Q: What does HSE give for Cu4MnS4 in I-42m, No. 121?
A: The computed gap of one spin is 2.98 eV.

Q: What does r2SCAN+rVV10 give for C20H12Cd3N2O12 in P-1, No. 2?
A: The elastic constant (C44) is 31.5 GPa, the elastic constant (C55) is 30.0 GPa, the elastic constant (C66) is 25.7 GPa, the elastic constant (C14) is -6.6 GPa, the elastic constant (C15) is -16.2 GPa and the elastic constant (C16) is -10.4 GPa.

Task: estimate the PBEsol+SOC result for IrSb in P63/mmc, No. 194.
Answer: superconducting gap 0.76 meV, gap spread 47 %, London penetration depth 44 nm, coherence length 110 nm, Sommerfeld coefficient with phonon enhancement 4.6 mJ/(K² mol of formula units) and states of both spins at Fermi level 0.50 per eV per atom

Q: What does r²SCAN give for HfPd2Ga2 in Pmmn, No. 59?
A: The states at the Fermi level per eV per atom of its element (Hf 5d) is 0.91, the states at the Fermi level per eV per atom of its element (Pd 4d) is 0.23, the states at the Fermi level per eV per atom of its element (Ga 4s) is 0.044 and the states at the Fermi level per eV per atom of its element (Ga 4p) is 0.25.

Task: estimate the r²SCAN result for SrCaAg2Zn2 in P-3m1, No. 164.
Answer: states at the Fermi level per eV per atom of its element (Sr 4d) 0.69, states at the Fermi level per eV per atom of its element (Ca 3d) 0.51, states at the Fermi level per eV per atom of its element (Ag 4d) 0.028 and states at the Fermi level per eV per atom of its element (Zn 3d) 0.004

Q: What does r²SCAN give for CoNiSi in Pnma, No. 62 (remark: metallic, and in good metals electrons carry most of the heat)?
A: The bulk over shear modulus is 2.23, the longitudinal sound speed is 6.65 km/s, the transverse sound speed is 3.52 km/s, the mean sound speed is 3.94 km/s, the Debye temperature is 533 K and the minimum lattice thermal conductivity is 1.6 W/(m K).

Q: What does GGA-PBEsol give for MnHfF6 in R-3?
A: The largest spin moment on one atom is 4.395 μB.

Task: estimate the r²SCAN result for Sc3PdPt2 in P-3m1 (remark: metallic, and in good metals electrons carry most of the heat).
Answer: bulk over shear modulus 3.27, longitudinal sound speed 4.48 km/s, transverse sound speed 2.09 km/s, mean sound speed 2.35 km/s, Debye temperature 268 K and minimum lattice thermal conductivity 0.71 W/(m K)